compound; space group; system; functional; remark; result
matlockite-type SrClF; P4/nmm; at 600 K; r²SCAN; -; "κL along a 1.9 W m-1 K-1; b-direction phonon thermal conductivity kph 1.9 W m-1 K-1; c-axis lattice thermal conductivity 1.1 W m-1 K-1"
Al2CO (aluminum monoxycarbide); R-3m; for T = 600 K; r²SCAN; -; "lattice heat conductivity 7.5 W m-1 K-1; phonon thermal conductivity of the isotopically pure crystal 7.5 W m-1 K-1; lattice thermal conductivity κL for 100 nm grains 6.4 W m-1 K-1; phononic thermal diffusivity 2.0 mm²/s; CV per unit volume 3.71 MJ/(m³ K); anharmonic phonon linewidth as a percentage of phonon frequency (weighted by heat capacity) 3.3"
SrFe3O(PO4)3; P21/m; at 300 K; r2SCAN+U; -; "lattice heat conductivity 2.5 W m-1 K-1; phonon thermal conductivity of the isotopically pure crystal 2.5 W m-1 K-1; lattice thermal conductivity κL for 100 nm grains 2.0 W m-1 K-1; phononic thermal diffusivity 1.1 mm²/s; CV per unit volume 2.27 MJ/(m³ K); anharmonic phonon linewidth as a percentage of phonon frequency (weighted by heat capacity) 2.6"
ZnCoFe4O8; F-43m; for T = 300 K; r2SCAN+U; -; "lattice heat conductivity 21 W m-1 K-1; phonon thermal conductivity of the isotopically pure crystal 21 W m-1 K-1; lattice thermal conductivity κL for 100 nm grains 8.6 W m-1 K-1; phononic thermal diffusivity 7.2 mm²/s; CV per unit volume 2.98 MJ/(m³ K); anharmonic phonon linewidth as a percentage of phonon frequency (weighted by heat capacity) 1.7"
monoclinic iron germanide; -; for T = 300 K; r²SCAN; "metallic, and in good metals electrons carry most of the heat; the lattice part leaves out scattering by electrons, so may be too high"; "lattice heat conductivity 4.6 W m-1 K-1; phonon thermal conductivity of the isotopically pure crystal 4.6 W m-1 K-1; lattice thermal conductivity κL for 100 nm grains 3.6 W m-1 K-1; phononic thermal diffusivity 1.7 mm²/s; CV per unit volume 2.73 MJ/(m³ K); anharmonic phonon linewidth as a percentage of phonon frequency (weighted by heat capacity) 1.8"
YbMoO4Cl; P-1; at 600 K; r²SCAN; -; "κL along a 1.4 W m-1 K-1; b-direction phonon thermal conductivity kph 1.5 W m-1 K-1; c-axis lattice thermal conductivity 1.3 W m-1 K-1"
CaP2N4; Cc; for T = 300 K; r²SCAN; -; "κL along a 6.5 W m-1 K-1; b-direction phonon thermal conductivity kph 5.3 W m-1 K-1; c-axis lattice thermal conductivity 8.7 W m-1 K-1"
MgZrPt2Bi2; I-42d; for T = 600 K; r²SCAN; "metallic, and in good metals electrons carry most of the heat; the lattice part leaves out scattering by electrons, so may be too high"; "κL along a 2.3 W m-1 K-1; b-direction phonon thermal conductivity kph 2.3 W m-1 K-1; c-axis lattice thermal conductivity 2.2 W m-1 K-1"